Calculated properties

r2SCAN+rVV10 gives C12H21F2NO3S [P2_1] a mean electron effective mass of 20.00 electron masses.
r2SCAN+U+rVV10 predicts that CoPtCl6 [C2/c] has a mean electron effective mass of 4.90 electron masses.
HSE06 gives SrCaS2O8 [R-3] (+0.8% uniaxial strain along [0001]) a mean electron effective mass of 0.48 electron masses.
r2SCAN+rVV10 predicts that Tl3La2NpTe6 [C2/m] has a mean electron effective mass of 0.88 electron masses.
PBEsol gives Y4GaInN6 [C2/m] a mean electron effective mass of 0.36 electron masses.
mTASK predicts that half-Heusler HfRhBi has a mean electron effective mass of 0.12 electron masses.
r²SCAN gives Mg2ZrTiO6 [R3] (+2.4% biaxial strain in the (11-20) plane, other dimensions held) (remark: doubtful) a mean electron effective mass of 4.17 electron masses.
LDA gives CsRb2MgCl5 [Immm] a mean electron effective mass of 0.46 electron masses.